DFT results

tetragonal lanthanum tantalate (space group I4_1/amd, tetragonal) | PET-OMAD-S (machine-learned potential) | unit cell volume: 402.5 Å³ | number of formula units Z: 4
orthorhombic ordered Cs2In1.5Al0.5SiP4 (space group P222, orthorhombic) | r2SCAN+rVV10 | cell volume V (36 atoms): 998.3 Å³ | volume per atom: 27.73 Å³
tetragonal Al2 La10 N5 (space group P4/mmm, tetragonal) | r²SCAN | cell volume V: 414.5 Å³ | number of formula units Z: 1 | volume per atom: 24.38 Å³
monoclinic C1 Li19 N17 Zr9 (space group Cm, monoclinic) | r²SCAN | unit-cell volume (92 atoms): 920.9 Å³
trigonal As1 B3 In1 Sb3 (space group P3m1, trigonal) | HSE | cell volume V (Z = 1): 164.8 Å³
LaNi2PN (space group Cmcm) | PET-MAD-S 1.6 (machine-learned potential) | conventional cell volume: 272.2 Å³ | number of formula units Z: 4
Sr3P2H4 (space group C2/m) | r2SCAN+rVV10 | cell volume V: 348.3 Å³ | number of atoms in the cell: 18
orthorhombic ordered Hf0.25Ti0.25Zr0.5S2 (space group C222, orthorhombic) | GFN1-xTB (tight binding) | unit-cell volume (24 atoms): 555.9 Å³
ZrNb3C2N2 (space group P3m1) | r²SCAN | volume of the conventional unit cell (Z = 1): 92.66 Å³
orthorhombic As4 Sr3 (space group Fdd2, orthorhombic) | SevenNet-l3i5 (machine-learned potential) | unit cell volume (56 atoms): 1639 Å³
rhombohedral B1 Ga1 P1 Sb1 (space group R3m, rhombohedral) | PBEsol+D3(BJ) | unit cell volume (hexagonal axes, 12 atoms): 225.9 Å³
tetragonal Se1 Ta1 Ti1 (space group P4/nmm, tetragonal) | optB86b-vdW | conventional cell volume: 109.7 Å³ | number of atoms in the cell: 6
trigonal Ag2 Au1 Y3 (space group P-3m1, trigonal) | PET-OMAD-S (machine-learned potential) | unit cell volume: 136.1 Å³ | number of formula units Z: 1
monoclinic Br8 Ca3 Te5 Y4 (space group C2/m, monoclinic) | r²SCAN | conventional cell volume (40 atoms): 1437 Å³
hexagonal Li3 Sn4 Zn2 (space group P6_3/mmc, hexagonal) | r²SCAN | cell volume V (Z = 2): 408.4 Å³
Sb2Ga2SSe5 (space group Cm) | PET-MAD-S 1.6+D3(BJ) (machine-learned potential) | cell volume: 481.6 Å³ | number of formula units Z: 2
tetragonal O5 Sc2 Sr3 Te1 (space group P4/mmm, tetragonal) | r²SCAN | cell volume: 190.6 Å³ | number of atoms in the cell: 11
tetragonal Be1 Pb1 S1 Te1 (space group I-4m2, tetragonal) | SevenNet-l3i5 (machine-learned potential) | volume of the conventional unit cell (16 atoms): 399.3 Å³ | volume per atom: 24.96 Å³
trigonal B1 Ga1 P2 (space group P3m1, trigonal) | r²SCAN | cell volume (Z = 2): 126.4 Å³
orthorhombic Ca2 N3 P1 (space group Cmce, orthorhombic) | r²SCAN | unit-cell volume: 601.4 Å³ | number of formula units Z: 8
orthorhombic F7 In1 La1 Lu1 (space group Amm2, orthorhombic) | GGA-PBEsol | unit cell volume: 360.5 Å³ | number of formula units Z: 2 | volume per atom: 18.02 Å³
Cu (space group Fm-3m) | revPBE | unit cell volume (4 atoms): 49.02 Å³
tetragonal Cs1 Na2 Sb1 Se4 (space group I-42m, tetragonal) | SCAN+rVV10 | volume of the conventional unit cell (16 atoms): 526.2 Å³
hexagonal Au2 Cu1 Sn1 (space group P-6m2, hexagonal) | GGA-PBEsol | unit cell volume (4 atoms): 77.71 Å³